DFT results

| crystal | symmetry | theory | remark | magnetization M [μB/atom] |
|---|---|---|---|---|
| BaSrCaWO6 | Cm, monoclinic | r2SCAN+rVV10 | - | 0.00 |
| CaEuPb2 | P4/mmm, tetragonal | r2SCAN | - | 0.00 |
| Nd2Rh2Pd4B | P4/mmm, tetragonal | r2SCAN | 4f moments left out | 0.00 |
| YV6Sn4 | R-3m, rhombohedral | r2SCAN | - | 0.00 |
| La2Cu2O5 | Ima2, orthorhombic | r2SCAN | - | 0.00 |
| Cs2RuBr6 | Fm-3m | r2SCAN+rVV10 | - | 0.00 |
| Pb2CrO5 | C2/m | r2SCAN+rVV10 | - | 0.00 |
| Cs2CuPu3O12 | C2/m | r2SCAN | - | 0.00 |
| ZnNi2WO6 | R3 | r2SCAN+U | - | 0.00 |
| Tl2Cu2SnS4 | Ibam, orthorhombic | r2SCANh | - | 0.00 |
| NaPtIr2O6 | Cmmm, orthorhombic | PBEsol | - | 0.00 |
| manganese aluminum boride MAB phase | Cmmm, orthorhombic | PBEsol | - | 0.14 |